DFT results

r2SCAN+U gives Mg$_2$CrV$_3$O$_{11}$ (P-1) an avg. Bader charge (Mg) of 1.78 e, an avg. Bader charge (Cr) of 1.94 e, an avg. Bader charge (V) of 2.32 e and an avg. Bader charge (O) of -1.13 e.

r2SCAN shifted to the HSE06 gap predicts that AgF2 (I4/mcm) has a calculated blueshift of the absorption onset from the bandgap of 0.09 eV, a photon energy at which the direct absorption coefficient reaches 10 μm⁻¹ of 1.38 eV, a 589 nm absorption coefficient due to k-conserving transitions of 79 per μm and a maximum theoretical PV efficiency for a 0.5-micrometer-thick absorber (direct absorption only) of 28.8 %.